[PET-OMat-S (machine-learned potential)] Mo3Si (space group Fm-3m): unit cell volume (16 atoms) = 238.0 Å³, volume per atom = 14.88 Å³